Calculated properties

BaMgPH (space group P63mc), -1% equibiaxial strain in (0001) by HSE06 hybrid DFT => lowest zone-center optical phonon frequency (negative if imaginary) 68.22 1/cm
Ti2TaAl9 (space group Fmmm) by EAM (force field) (remark: doubtful: it relaxed to a cell whose proportions differ from the given one's by over 8%) => lowest zone-center optical phonon frequency (negative if imaginary) -33.03 1/cm
TaCrSiC3 (space group P3m1) by PET-OMat-S (machine-learned potential) => lowest zone-center optical phonon frequency (negative if imaginary) 90.69 1/cm
SrCuAgGeS3Se (space group P1), under 2 GPa pressure by DFT (PBEsol) => lowest zone-center optical phonon frequency (negative if imaginary) 43.25 1/cm
IrRu7 (space group Fm-3m) by PET-MAD-S 1.6 (machine-learned potential) => lowest zone-center optical phonon frequency (negative if imaginary) 68.59 1/cm
Zr2SnSe3Te3 (space group P3m1) by DFT-LDA => lowest zone-center optical phonon frequency (negative if imaginary) 13.96 1/cm
TaZrMo2P4 (space group Pmm2) by DFT (PBEsol) => lowest zone-center optical phonon frequency (negative if imaginary) 114.4 1/cm, total EPC strength λ 0.247, electronic mean free path ℓ at 300 K 8.448 nm
RbNaCdSe2 (space group I-4m2) by DFT (PBEsol) => lowest zone-center optical phonon frequency (negative if imaginary) 43.78 1/cm
HfSn3S3Se5 (space group P3m1) by r2SCAN+D3(BJ) => lowest zone-center optical phonon frequency (negative if imaginary) 14.46 1/cm
SrCaBr2 (space group R-3m), uniaxially strained by +1.5% along [1-100] by DFT (PBEsol) => lowest zone-center optical phonon frequency (negative if imaginary) 32.79 1/cm
MgCd2O3 (space group P-3m1), +1.5% equibiaxial strain in (0001) by DFT (PBEsol) => lowest zone-center optical phonon frequency (negative if imaginary) 93.10 1/cm, κ_l,avg (300 K) 4.644 W m-1 K-1, lattice contribution to the thermal conductivity normal to the c axis at 300 K 4.681 W m-1 K-1, lattice thermal conductivity parallel to c (300 K) 4.571 W m-1 K-1, direction-averaged lattice contribution to the thermal conductivity at 300 K with every element isotopically pure 4.700 W m-1 K-1
HZnOF (space group Pnma) by DFT (PBEsol) => lowest zone-center optical phonon frequency (negative if imaginary) 64.34 1/cm
SrZn2AgGa (space group I4mm) by PET-MAD-S 1.6 (machine-learned potential) => lowest zone-center optical phonon frequency (negative if imaginary) 52.98 1/cm
Ca2BiBr (space group R-3m) by SOGGA11 => lowest zone-center optical phonon frequency (negative if imaginary) -34.24 1/cm
SnPbGe4 (space group Imm2), +2.25% shear deformation between [010] and [100] by r2SCAN meta-GGA => lowest zone-center optical phonon frequency (negative if imaginary) 34.78 1/cm
1T-NbTe2 (space group P-3m1), under 0.5 GPa pressure by HSE06+D3(BJ) => lowest zone-center optical phonon frequency (negative if imaginary) 123.5 1/cm
La4Ti3O12 (space group R-3), +1.2% equibiaxial strain in (11-20) by r2SCAN meta-GGA => lowest zone-center optical phonon frequency (negative if imaginary) 73.92 1/cm, ε_∞ (isotropic average) 5.474, long-wavelength refractive index n_∞ averaged over polarisation directions 2.340
C6N4 (space group P21/c), under 1.5 GPa pressure by rVV10 => lowest zone-center optical phonon frequency (negative if imaginary) 50.78 1/cm
Cd2Hg3SSe4 (space group R3m) by r2SCAN meta-GGA => lowest zone-center optical phonon frequency (negative if imaginary) 17.22 1/cm
Hf3Te2 (space group I4/mmm) by r2SCAN+D3(BJ) => lowest zone-center optical phonon frequency (negative if imaginary) 60.09 1/cm
InGa5Bi6 (space group P3m1), (0001) plane strained biaxially by -3%, remaining dimensions unchanged by DFT (PBEsol) => lowest zone-center optical phonon frequency (negative if imaginary) 16.12 1/cm
La3LuCu4O4 (space group I4mm) by DFT (PBEsol) => lowest zone-center optical phonon frequency (negative if imaginary) -44.59 1/cm
Mg2STe (space group R3m) by DFT (PBEsol) => lowest zone-center optical phonon frequency (negative if imaginary) 26.44 1/cm
CsAuZnSe2 (space group Cmme) by MACE-MPA-0 (machine-learned potential) => lowest zone-center optical phonon frequency (negative if imaginary) 30.55 1/cm